Computed values

Formula & Symmetry & System & Functional & Remark & Result \\
\hline
Cs$_3$Ce$_3$MnS$_8$ & R$\bar{3}$m, no. 166 & - & r2SCAN+rVV10 & - & Ce local moment 0.44 Bohr magnetons; Mn local moment 4.43 Bohr magnetons \\
PbCa$_{4}$S$_{5}$ & #12 & - & r2SCAN meta-GGA & - & nearest-neighbour Ca–S distance 2.83 Å; nearest-neighbour Pb–S distance 2.95 Å \\
TbMoO4F & P21/c & (010) surface, ending in O over O, from the bulk band edges & HSE06 hybrid DFT & 4f levels left out & conduction band minimum below the vacuum level 4.67 eV \\
K5AuO2Se & P4/mmm & - & HSE06 hybrid DFT & - & theoretical band gap 2.59 eV \\